| Formula | Symmetry | Functional | Remark | Result |
|---|---|---|---|---|
| Mn4Ni3Pt | I4/mmm | DFT-r2SCAN | - | maximum on-site magnetic moment 3.75 μ_B; magnetization 0.00 T; absolute spin polarisation at the Fermi level 0.0 %; energy gain of the FM state over the most stable alternative spin configuration -35 meV per magnetic atom |
| LiMn2AgAs2 | P4/nmm | DFT-r2SCAN | - | maximum on-site magnetic moment 4.01 μ_B; magnetization 0.00 T; energy gain of the FM state over the most stable alternative spin configuration -404.4 meV per magnetic atom |
| Ti2Co4CdSn | R-3m | DFT-r2SCAN | - | maximum on-site magnetic moment 1.42 μ_B; magnetization 0.00 T; absolute spin polarisation at the Fermi level 0.0 %; energy gain of the FM state over the most stable alternative spin configuration -54 meV per magnetic atom |
| Ge3 K8 O40 V13 | #1 | r2SCAN+U | the magnetic order is undecided | maximum on-site magnetic moment 0.79 μ_B; magnetization 0.04 T; energy gain of the FM state over the most stable alternative spin configuration -1 meV per magnetic atom |
| Fe2 K1 N2 | #139 | DFT-r2SCAN | the magnetic order is undecided | maximum on-site magnetic moment 2.22 μ_B; magnetization 0.00 T; absolute spin polarisation at the Fermi level 0.0 %; energy gain of the FM state over the most stable alternative spin configuration -1.3 meV per magnetic atom |
| CrAu3 | Pm-3m | DFT-PBE | - | maximum on-site magnetic moment 3.79 μ_B; magnetization 0.75 T; absolute spin polarisation at the Fermi level 7 %; energy gain of the FM state over the most stable alternative spin configuration 37 meV per magnetic atom |
| H4 Mo1 V1 | #123 | DFT-r2SCAN | - | maximum on-site magnetic moment 1.32 μ_B; magnetization 0.00 T; absolute spin polarisation at the Fermi level 0.0 %; energy gain of the FM state over the most stable alternative spin configuration -103 meV per magnetic atom |
| Gd2 S3 Se1 Zn1 | #7 | DFT-PBE | - | maximum on-site magnetic moment 6.88 μ_B; magnetization 0.00 T; energy gain of the FM state over the most stable alternative spin configuration -3 meV per magnetic atom |
| manganese(II) chloride | #8 | DFT-PBE | - | maximum on-site magnetic moment 4.33 μ_B; magnetization 0.00 T; energy gain of the FM state over the most stable alternative spin configuration -33 meV per magnetic atom |
| chromium(II,III) oxide | #2 | r2SCAN+U | - | maximum on-site magnetic moment 2.99 μ_B; magnetization 0.00 T; energy gain of the FM state over the most stable alternative spin configuration -76 meV per magnetic atom |
| Ba3 Gd2 O9 W1 | #164 | r2SCAN+U | the magnetic order is undecided | maximum on-site magnetic moment 6.80 μ_B; magnetization 0.68 T; energy gain of the FM state over the most stable alternative spin configuration 0.0 meV per magnetic atom |
| Mn2 Sc1 | #40 | DFT-r2SCAN | - | maximum on-site magnetic moment 3.47 μ_B; magnetization 0.00 T; absolute spin polarisation at the Fermi level 3 %; energy gain of the FM state over the most stable alternative spin configuration -228 meV per magnetic atom |